K2LaPuSe4 (P2/m, monoclinic); r2SCAN+rVV10; E_above_hull 2 meV per atom; cohesive energy 4.54 eV atom⁻¹; calculated density 5.21 g/cm^3; E_form (SOC) -1.953 eV atom⁻¹
CsIn3O5 (Pnma, orthorhombic); r²SCAN; E_above_hull 0.0 meV per atom; cohesive energy 4.25 eV atom⁻¹; calculated density 6.56 g/cm^3
LiTiCoGe (F-43m, cubic); r²SCAN; E_above_hull 0.0 meV per atom; cohesive energy 4.22 eV atom⁻¹; calculated density 6.39 g/cm^3
Zr2Ir2SbAs (Pm); r²SCAN; E_above_hull 16 meV per atom; cohesive energy 6.24 eV atom⁻¹; calculated density 10.48 g/cm^3; E_form (SOC) -1.056 eV atom⁻¹
MgInGaSe4 (I-4, tetragonal); r2SCAN+rVV10; E_above_hull 6 meV per atom; cohesive energy 3.53 eV atom⁻¹; calculated density 4.72 g/cm^3
Sc7PBr12 (R-3, rhombohedral); r2SCAN+rVV10; E_above_hull 0.0 meV per atom; cohesive energy 4.37 eV atom⁻¹; calculated density 4.24 g/cm^3
K5AgO2S (P4/mmm, tetragonal); r2SCAN+rVV10; E_above_hull 33 meV per atom; cohesive energy 2.99 eV atom⁻¹; calculated density 2.51 g/cm^3
urea phase I (CH4ON2); r2SCAN+rVV10; E_above_hull 2 meV per atom; cohesive energy 4.26 eV atom⁻¹; calculated density 1.43 g/cm^3
La2FeN3 (Immm, orthorhombic); r²SCAN; E_above_hull 0.0 meV per atom; cohesive energy 5.68 eV atom⁻¹; calculated density 6.96 g/cm^3
K2AcPuO6 (P21/c); r2SCAN+U; E_above_hull 15 meV per atom; calculated density 6.25 g/cm^3
scheelite-type PbWO4 (I41/a); r²SCAN; E_above_hull 0.0 meV per atom; cohesive energy 5.78 eV atom⁻¹; calculated density 8.36 g/cm^3; E_form (SOC) -2.014 eV atom⁻¹; vs experiment: density = 8.46 g/cm³ (given as specific gravity), formation enthalpy = -1121 kJ/mol (tetragonal)
LiTbTe2 (P-3m1); r2SCAN+rVV10 (remark: 4f levels left out); E_above_hull 0.0 meV per atom; calculated density 6.17 g/cm^3; E_form (SOC) -1.516 eV atom⁻¹